Computed values

PET-OMat-S (machine-learned potential) run on MgCd3Zn2Te6 (P3m1) finished: volume of the unit cell = 405.3 Å³, number of formula units Z = 1, volume per atom = 33.78 Å³
PBEsol run on In2AlAg3Te6 (C2, #5) finished: volume of the unit cell = 765.9 Å³, number of formula units Z = 2, volume per atom = 31.91 Å³
vdW-DF run on Ni2Ge (P63/mmc) finished: volume of the unit cell (6 atoms) = 76.34 Å³
PBEsol run on LiNi2AgSc4 (R-3m, #166) finished: volume of the unit cell (hexagonal axes) = 408.2 Å³, number of atoms in the cell = 24
MACE-MPA-0 (machine-learned potential) run on Ga3Ti (Pm-3m, #221) finished: volume of the unit cell = 62.69 Å³, number of atoms in the cell = 4, volume per atom = 15.67 Å³
PBEsol run on In2AlGaS4 (P1) finished: volume of the unit cell = 187.9 Å³, number of atoms in the cell = 8
HSE12 run on GaBaSi (P-6m2, #187) finished: volume of the unit cell (3 atoms) = 79.97 Å³
PBE run on Sn3HfO8 (Immm, #71) finished: volume of the unit cell = 304.5 Å³, number of formula units Z = 2
MACE-MPA-0 (machine-learned potential) run on SnTa3 (Pm-3n, #223) finished: volume of the unit cell = 148.7 Å³, number of atoms in the cell = 8
r2SCAN run on Mg5Ag6In (Immm) finished: volume of the unit cell = 437.8 Å³, number of formula units Z = 2
SevenNet-l3i5 (machine-learned potential) run on ScYCs2S4 (P-3m1, #164) finished: volume of the unit cell (8 atoms) = 222.4 Å³
r2SCAN+SOC run on ZnPtBaGe2 (I-4m2, #119) finished: volume of the unit cell = 215.0 Å³, number of formula units Z = 2
rev-vdW-DF2 run on HfWS4 (Cmm2, #35) finished: volume of the unit cell (Z = 2) = 238.2 Å³
SevenNet-0 (machine-learned potential) run on TiIn (P4/mmm) finished: volume of the unit cell = 38.36 Å³, number of formula units Z = 1
PET-MAD-S 1.6 (machine-learned potential) run on LiBaTeF (P4/nmm, #129) finished: volume of the unit cell (8 atoms) = 197.7 Å³, volume per atom = 24.72 Å³
BEEF-vdW run on Au2V (Cmcm, #63) finished: volume of the unit cell = 209.9 Å³, number of formula units Z = 4, volume per atom = 17.49 Å³
SevenNet-0 (machine-learned potential) run on NbTi2ZrO8 (P-1, #2) finished: volume of the unit cell = 141.5 Å³, number of formula units Z = 1
r2SCAN+rVV10 run on FeP3N6 (P-1) finished: volume of the unit cell (40 atoms) = 434.8 Å³, volume per atom = 10.87 Å³
LDA run on BiK2Rb (Fm-3m, #225) finished: volume of the unit cell (16 atoms) = 592.9 Å³
r2SCAN run on Sn3Ir2NiScLa2 (Amm2, #38) finished: volume of the unit cell (Z = 2) = 386.8 Å³
r2SCAN run on barium disilicide (P6/mmm, #191) finished: volume of the unit cell (3 atoms) = 75.12 Å³
r2SCAN run on alpha-silicon nitride finished: volume of the unit cell = 292.4 Å³, number of atoms in the cell = 28
PBEsol run on Al3Co2 (I4/mmm, #139) finished: volume of the unit cell (Z = 2) = 121.1 Å³, volume per atom = 12.11 Å³
r2SCAN+U run on Ti4Mg11O16 (C2, #5) finished: volume of the unit cell (Z = 2) = 610.1 Å³
r2SCAN run on PuAcRb2O6 (Fm-3m, #225) finished: volume of the unit cell = 717.2 Å³, number of formula units Z = 4
LDA run on CaMgSe2 (C2/m) finished: volume of the unit cell = 425.3 Å³, number of atoms in the cell = 16
r2SCAN+U run on manganese(II,III) oxide (I4_1/amd, #141) finished: volume of the unit cell = 316.7 Å³, number of formula units Z = 4
GFN1-xTB (tight binding) run on Pt2SSe3 (P2_1/m, #11) (remark: doubtful: it relaxed to a cell whose proportions differ from the given one's by over 8%) finished: volume of the unit cell = 230.6 Å³, number of formula units Z = 2
PBEsol run on Sr2ZnSbP (Ima2) finished: volume of the unit cell = 554.5 Å³, number of formula units Z = 4
rVV10 run on Mn3RhTe8 (R-3m, #166) finished: volume of the unit cell (hexagonal axes) = 976.5 Å³, number of atoms in the cell = 36
SevenNet-0 (machine-learned potential) run on Sn2Ge9Pb (P3m1, #156) finished: volume of the unit cell (12 atoms) = 330.5 Å³
r2SCAN run on AlHg2CsS4 (C222_1, #20) finished: volume of the unit cell = 843.2 Å³, number of atoms in the cell = 32